Formula & Space group & Functional & Remark & Result \\
\hline
C$_{2}$Ge$_{2}$Si$_{3}$Sn & Pmm2, #25 & PBE & - & cell volume V 137.4 Å³; number of formula units Z 1 \\
NaSbTe$_{2}$ & R-3m, #166 & r2SCAN & - & cell volume V (hexagonal axes) 380.3 Å³; number of atoms in the cell 12 \\
MgNi$_{4}$Sn & F-43m, #216 & r2SCAN & - & cell volume V 314.4 Å³; number of atoms in the cell 24; volume per atom 13.10 Å³ \\
Cu$_{3}$S$_{4}$Sb & P-43m, #215 & SevenNet-l3i5 (machine-learned potential) & - & cell volume V (8 atoms) 158.9 Å³ \\
C15 Al$_{2}$Lu & - & r2SCAN & - & cell volume V (Z = 8) 457.0 Å³; volume per atom 19.04 Å³ \\
BaZn2Si & R-3m & LDA & - & cell volume V (hexagonal axes, 12 atoms) 262.7 Å³ \\
Ba$_{3}$Cs$_{2}$O$_{14}$P$_{4}$ & P2$_{1}$2$_{1}$2$_{1}$, #19 & LAK & - & cell volume V (Z = 4) 1642 Å³ \\
CaLa$_{4}$Zn$_{5}$ & P4/mmm, #123 & r2SCAN+rVV10 & - & cell volume V 256.9 Å³; number of atoms in the cell 10 \\
GaInSb$_{2}$ & I-42d, #122 & PBEsol & - & cell volume V 502.8 Å³; number of formula units Z 4 \\
Co$_{2}$CrMo$_{4}$V$_{5}$ & C2/m, #12 & PBEsol & - & cell volume V 313.8 Å³; number of atoms in the cell 24 \\
GaGe$_{2}$Zr & I4/mmm, #139 & HSE06 & - & cell volume V 141.4 Å³; number of atoms in the cell 8; volume per atom 17.68 Å³ \\
Cl$_{4}$CrI$_{2}$V & C2/m, #12 & r2SCAN+rVV10 & not the ground state & cell volume V 453.9 Å³; number of formula units Z 2; volume per atom 28.37 Å³ \\
Br$_{2}$CdCl$_{2}$Cs$_{2}$ & I4/mmm, #139 & HSE06 & - & cell volume V (14 atoms) 514.2 Å³ \\
V2HfSi & Fm-3m & PBEsol & doubtful & cell volume V (16 atoms) 228.1 Å³; volume per atom 14.26 Å³ \\
Ag$_{3}$InO$_{2}$ & R-3m, #166 & SevenNet-0 (machine-learned potential) & doubtful: it relaxed to a cell whose proportions differ from the given one's by over 8% & cell volume V (hexagonal axes) 332.6 Å³; number of formula units Z 3 \\
B$_{2}$MgO$_{6}$Si & R-3, #148 & PET-MAD-S 1.6 (machine-learned potential) & - & cell volume V (hexagonal axes, Z = 3) 246.1 Å³ \\
Al$_{6}$CuPt$_{2}$ & I4/mmm, #139 & MACE-MPA-0 (machine-learned potential) & - & cell volume V 305.5 Å³; number of atoms in the cell 18 \\
CrO$_{6}$V$_{2}$ & P4$_{2}$/mnm, #136 & PBE & - & cell volume V 177.8 Å³; number of formula units Z 2 \\
KPS$_{5}$V & C2/m, #12 & r2SCAN+rVV10 & - & cell volume V 753.6 Å³; number of atoms in the cell 32 \\
TlGaO2 & I-42d & r2SCAN+rVV10 & - & cell volume V 251.2 Å³; number of formula units Z 4 \\
Ag$_{2}$AlGaSe$_{4}$ & I-4, #82 & PET-OMAD-S (machine-learned potential) & - & cell volume V (16 atoms) 387.0 Å³; volume per atom 24.18 Å³ \\
rock-salt InN & Fm-3m & SOGGA & - & cell volume V (Z = 4) 99.69 Å³ \\
C$_{2}$Hf$_{2}$NTi & P3m1, #156 & PBEsol & - & cell volume V (Z = 1) 67.47 Å³; volume per atom 11.24 Å³ \\
Cd$_{4}$Mg$_{2}$Na$_{3}$P$_{5}$ & P3m1, #156 & r2SCAN & - & cell volume V (14 atoms) 310.8 Å³ \\
n = 2 Ruddlesden–Popper O$_{7}$Sr$_{3}$Ti$_{2}$ & - & r2SCAN+U+rVV10 & - & cell volume V (24 atoms) 307.9 Å³ \\
Sr6ZrO8 & Fm-3m & B3PW91 & - & cell volume V 1051 Å³; number of atoms in the cell 60; volume per atom 17.52 Å³ \\
BeO$_{3}$Si & Ama2, #40 & r2SCAN0 & - & cell volume V 239.6 Å³; number of formula units Z 4 \\
C$_{3}$HfNbTi & Imm2, #44 & HSE06 & - & cell volume V (Z = 2) 134.0 Å³ \\
CuInO & P2$_{1}$/m, #11 & SevenNet-0 (machine-learned potential) & doubtful: it relaxed to a cell whose proportions differ from the given one's by over 8% & cell volume V (Z = 4) 200.3 Å³ \\
NiAs-type CrSb & P63/mmc & PBE & - & cell volume V (4 atoms) 81.90 Å³ \\
HfO$_{8}$TaTi$_{2}$ & Pmmm, #47 & r2SCAN & - & cell volume V (Z = 1) 136.7 Å³ \\
NaCaScF$_6$ & #143 & PBEsol & - & cell volume V (9 atoms) 100.4 Å³ \\